DFT results

Sc4C2SbP (space group Amm2) / OFR2 / D(E) averaged from about 0.4 eV below to about 0.4 eV above E$_{F}$: 0.251 states/eV per atom
LaCu$_{2}$O$_{4}$ (space group I4$_{1}$/a), neutral missing Cu atom (VCu), supercell of 28 atoms / BEEF-vdW / D(E) averaged from about 0.4 eV below to about 0.4 eV above E$_{F}$: 0.276 states/eV per atom / spin polarization near the Fermi level: 12.76 % / total spin moment m$_{s}$ of the cell: 0.965 Bohr magnetons / maximum local spin moment: 0.322 Bohr magnetons
Pd$_{2}$BiO$_{4}$ (space group P-1), Pt-for-Pd substitution (PtPd) (site 3 of 4), 1/8 substitution / LDA / D(E) averaged from about 0.4 eV below to about 0.4 eV above E$_{F}$: 0.256 states/eV per atom
Rh$_{2}$Co$_{3}$Ni (space group C2/m) / HSE06 / D(E) averaged from about 0.4 eV below to about 0.4 eV above E$_{F}$: 0.340 states/eV per atom / spin polarization near the Fermi level: -27.01 % / maximum local spin moment: 2.309 Bohr magnetons
ScNb$_{2}$B$_{6}$ (space group P-31m), neutral missing B atom (VB), supercell of 54 atoms / OFR2 / D(E) averaged from about 0.4 eV below to about 0.4 eV above E$_{F}$: 0.197 states/eV per atom
ZrSn$_{3}$Se$_{8}$ (space group P2/m) / HSE06+D3(BJ) (remark: doubtful) / D(E) averaged from about 0.4 eV below to about 0.4 eV above E$_{F}$: 0.041 states/eV per atom
Heusler FeCo$_{2}$Ga, Sb-for-Co substitution (SbCo), 1/16 substitution / PBEsol / D(E) averaged from about 0.4 eV below to about 0.4 eV above E$_{F}$: 0.664 states/eV per atom / spin polarization near the Fermi level: -40.83 % / total spin moment m$_{s}$ of the cell: 40.59 Bohr magnetons / maximum local spin moment: 2.812 Bohr magnetons
WGe$_{5}$C$_{6}$ (space group C222), at 3 GPa / r2SCAN / D(E) averaged from about 0.4 eV below to about 0.4 eV above E$_{F}$: 0.306 states/eV per atom
MoSi2-type Ti$_{2}$Pd, W-for-Ti substitution (WTi), 1/18 substitution / optB86b-vdW / D(E) averaged from about 0.4 eV below to about 0.4 eV above E$_{F}$: 0.861 states/eV per atom
Lu3Sc3P2As3Sb (space group Cm) / OFR2 / D(E) averaged from about 0.4 eV below to about 0.4 eV above E$_{F}$: 0.133 states/eV per atom
Ge$_{2}$Si$_{3}$C$_{3}$ (space group Pm), neutral antisite Si on the Ge sublattice (SiGe) (site 2 of 2), supercell of 32 atoms / GFN1-xTB (tight binding) (remark: doubtful: it relaxed to a cell whose proportions differ from the given one's by over 8%) / D(E) averaged from about 0.4 eV below to about 0.4 eV above E$_{F}$: 0.065 states/eV per atom
CoNiAl$_{6}$ (space group P-6m2) / PBEsol / D(E) averaged from about 0.4 eV below to about 0.4 eV above E$_{F}$: 0.347 states/eV per atom
BaAuCu (space group P-6m2), neutral missing Au atom (VAu), supercell of 24 atoms / PBEsol (remark: doubtful) / D(E) averaged from about 0.4 eV below to about 0.4 eV above E$_{F}$: 0.445 states/eV per atom
LaGe$_{5}$ (space group Immm), Sn-for-Ge substitution (SnGe) (10-fold site), 1/20 substitution / HISS / D(E) averaged from about 0.4 eV below to about 0.4 eV above E$_{F}$: 0.324 states/eV per atom
Ir$_{3}$PtAl$_{4}$ (space group P4/mmm), neutral missing Pt atom (VPt), supercell of 32 atoms / LDA / D(E) averaged from about 0.4 eV below to about 0.4 eV above E$_{F}$: 0.224 states/eV per atom
Ga$_{3}$N$_{2}$As (space group P3m1), -2% (10-10) biaxial strain / PBEsol / D(E) averaged from about 0.4 eV below to about 0.4 eV above E$_{F}$: 0.118 states/eV per atom / E$_{strain}$: 7.356 meV per atom / direction-averaged in-plane stress σ$_{ip}$ (positive for tension): -4.462 GPa
TaMo$_{2}$ (space group Fd-3m) / PBEsol / D(E) averaged from about 0.4 eV below to about 0.4 eV above E$_{F}$: 0.969 states/eV per atom
Hf$_{3}$FeCo$_{2}$Pt$_{6}$ (space group C2/m) / PBEsol+SOC / D(E) averaged from about 0.4 eV below to about 0.4 eV above E$_{F}$: 0.637 states/eV per atom / maximum local spin moment: 2.250 Bohr magnetons / highest atom-resolved orbital moment m$_{L}$ in absolute value: 0.044 Bohr magnetons
Ti2CuAu3 (space group P4mm) / PBEsol / D(E) averaged from about 0.4 eV below to about 0.4 eV above E$_{F}$: 0.698 states/eV per atom / spin polarization near the Fermi level: 15.43 % / maximum local spin moment: 0.283 Bohr magnetons
Y3P2Bi (space group P-3m1), at 4 GPa / r2SCAN / D(E) averaged from about 0.4 eV below to about 0.4 eV above E$_{F}$: 0.211 states/eV per atom
Zr$_{6}$CN$_{5}$ (space group P4/mmm) / r2SCAN+rVV10 / D(E) averaged from about 0.4 eV below to about 0.4 eV above E$_{F}$: 0.287 states/eV per atom
TaW$_{3}$S$_{3}$Se$_{5}$ (space group Cm), neutral antisite Ta on the W sublattice (TaW) (next to 1 S and 5 Se), supercell of 24 atoms / rVV10 / D(E) averaged from about 0.4 eV below to about 0.4 eV above E$_{F}$: 0.471 states/eV per atom
WTiSiC$_{3}$ (space group P3m1) / PBEsol / D(E) averaged from about 0.4 eV below to about 0.4 eV above E$_{F}$: 0.373 states/eV per atom
PdHgRh$_{2}$O$_{6}$ (space group Cmmm), P-for-O substitution (PO) (2-fold site), 1/18 substitution / r2SCAN+D3(BJ) / D(E) averaged from about 0.4 eV below to about 0.4 eV above E$_{F}$: 0.614 states/eV per atom